Calculated properties

Q: What does r²SCAN+rVV10 give for amorphous Al₂₄Si₁₆O₄₃.₈N₁₆.₂ (remark: a learned potential made the glass)?
A: The mean Born charge (Al) is 2.75 e, the mean Born charge (N) is -2.17 e, the mean Born charge (O) is -1.86 e and the mean Born charge (Si) is 3.14 e.

Task: estimate the PET-OMat-S (machine-learned potential) result for CsScMnCl₆ in P312, No. 149.
Answer: lowest optical phonon at the zone centre (negative if imaginary) 42.82 cm⁻¹